First-principles data

- YCuOTe (P4/nmm): r2SCAN strongest infrared line 349 cm-1, strongest infrared line's intensity 1493 km/mol, total infrared intensity 2835 km/mol, highest polar longitudinal frequency 547 cm-1
- Mg2Be4Se3Te3 (P3m1), in the unit cell of Cd2Be4Se3Te3: rSCAN calculated band gap 1.69 eV
- Sc2Pt3Si2 (Pbam): r2SCAN+SOC (remark: The undoped crystal's own electrons and holes change the coefficient by 10 μV/K or more up to 10²¹ per cm³ at 300 K, up to 10²¹ at 600 K and up to 10²¹ at 900 K, and the second set's often at heavier doping and lower temperature too. Those values hang on the overlap, and on giving electrons and holes the same relaxation time. HSE06 gives these bands no gap) undoped Seebeck coefficient (300 K) 10 μV/K, undoped Seebeck coefficient (600 K) 12 μV/K, undoped Seebeck coefficient (900 K) 10 μV/K
- NaCd2GaSe4 (Pmn2_1): HSE06 density 4.655 g/cm³, mean distance to the nearest neighbour 2.527 Å, lattice constant a 8.892 Å, lattice constant b 7.277 Å, lattice constant c 6.984 Å, mean distance from Na to its 4 nearest neighbours 2.844 Å
- ScHf2Ir9 (P4/mmm): r2SCAN wavelength (dip in reflectance) 450 nm, reflectance (dip in reflectance) 41 %
- Sc4AuGa3 (P4/mmm): r2SCAN bulk modulus 90 GPa
- C2H9N2O5PTi (P2_1/c): r2SCAN+U+rVV10 field gradient Vzz (Ti) -8.51 ×10²¹ V/m², field gradient's asymmetry (Ti) 0.37, quadrupole coupling size (Ti) 50.8 MHz, highest NQR line (Ti) 10.7 MHz, field gradient Vzz (P) -1.24 ×10²¹ V/m², field gradient's asymmetry (P) 0.17
- CdZnSe2 (R3m), cobalt replacing zinc (CoZn), in the growth environment that most promotes this defect: r2SCAN+rVV10 with HSE06 band edges formation energy with Fermi level at valence band top (charge 0) 0.13 eV, formation energy with Fermi level at valence band top (charge -1) 1.98 eV
- β-Ga2O3, carbon–tin complex (CO–SnGa): HSE06 (remark: C_O–Sn_Ga(+5) may not be converged) binding energy (positive if they attract) (C_O(+4) + Sn_Ga(+1) → C_O–Sn_Ga(+5)) -0.99 eV
- CsRb2K3Cl6 (C2/m): r2SCAN+rVV10 electron mass (at 24° from [10−1]) 0.45 m_e, electron mass (across that direction) 0.44 m_e
- CaInVF6 (P312), ε = -2.25% along [0001], all other strain components zero: r2SCAN lowest optical phonon at the zone centre (negative if imaginary) 44.18 cm⁻¹
- HfNb3Al2C2 (P3m1): r2SCAN unscreened plasma energy of free electrons 3.68 eV, least unscreened plasma energy over polarisations 2.16 eV, lowest plasmon 19.11 eV, sunlight absorbed by an opaque piece 48 %, daylight through a 10 nm film 28 %, width of hyperbolic range 0.00 eV
- Y3Os8B6 (Fmmm): r2SCAN nearest neighbours (Os–B) 2.13 Å, nearest neighbours (Y–B) 2.95 Å
- Sc3As2Se (P6_3/mmc), -1.5% axial strain in the [0001] direction: r2SCAN volume 20.5 Å³/atom
- Sb4Se3S3 (Pmc21), interstitial S: r2SCAN+rVV10 with HSE06 band edges transition level above valence band (+2/0) 0.46 eV, transition level below conduction band (+2/0) 1.03 eV, transition level above valence band (0/-2) 1.08 eV, transition level below conduction band (0/-2) 0.41 eV
- TiAs2 (Pnma): r2SCAN nearest neighbours (As–As) 2.56 Å, nearest neighbours (Ti–As) 2.63 Å